First-principles data

* FeAlF5 [Immm], gap: HSE06, wavelength: 589, thickness: 500: r²SCAN+U with independent particles and HSE06's gap, at long wavelengths long-wavelength refractive index (IPA) 1.43, static birefringence Δn (IPA) 0.002
* ScSiSe₃ [R3̄], Sb on the Se site (Sb_{Se}): r²SCAN+rVV10 with HSE06 band edges (remark: further charges may be stable) no. of unpaired electrons for defect charge +3 0.00, no. of unpaired electrons for defect charge +1 2, no. of unpaired electrons for defect charge 0 1, no. of unpaired electrons for defect charge -1 0.00